Q: What does DFT (r2SCAN) give for rock-salt silver monochloride?
A: The volume of the conventional unit cell (8 atoms) is 170.5 Å³.

Q: What does r2SCAN+U give for orthorhombic AlFeMnO<sub>4</sub> in Imma?
A: The volume of the conventional unit cell (Z = 4) is 288.4 Å³ and the volume per atom is 10.30 Å³.

Task: estimate the DFT-PBEsol result for cubic UON in F-43m.
Answer: unit-cell volume 146.5 Å³ and number of formula units Z 4

Q: What does SCAN give for L12 Ti<sub>3</sub>Au?
A: The volume of the conventional unit cell (Z = 1) is 65.72 Å³ and the volume per atom is 16.43 Å³.

Q: What does DFT-PBEsol give for orthorhombic rhodium monoarsenide (RhAs) in Pnma?
A: The unit cell volume (Z = 4) is 122.4 Å³.

Q: What does hybrid DFT (HSE06) give for cubic InCu<sub>7</sub> in Fm-3m?
A: The volume of the conventional unit cell is 422.9 Å³, the number of atoms in the cell is 32 and the volume per atom is 13.22 Å³.

Task: estimate the PET-MAD-S 1.6 (machine-learned potential) result for Mg2HgSe3 in C2/m.
Answer: cell volume (24 atoms) 525.0 Å³ and volume per atom 21.88 Å³

Task: estimate the DFT (r2SCAN) result for monoclinic ScMgNa<sub>7</sub>Ge<sub>4</sub>Se<sub>12</sub> in P2.
Answer: volume of the conventional unit cell 618.5 Å³, number of formula units Z 1 and volume per atom 24.74 Å³

Q: What does DFT (r2SCAN) give for cubic VCo<sub>3</sub>Se<sub>4</sub> in P-43m?
A: The volume of the unit cell is 173.1 Å³ and the number of formula units Z is 1.

Task: estimate the r2SCAN+rVV10 result for PaSbTe in P4/nmm.
Answer: unit cell volume 171.1 Å³, number of atoms in the cell 6 and volume per atom 28.52 Å³

Task: estimate the DFT-PBE result for tetragonal RuBaO<sub>2</sub>S in P4/mmm.
Answer: volume of the unit cell 82.17 Å³, number of atoms in the cell 5 and volume per atom 16.43 Å³

Task: estimate the DFT (r2SCAN) result for cubic BaKAs in F-43m.
Answer: unit-cell volume 475.0 Å³ and number of atoms in the cell 12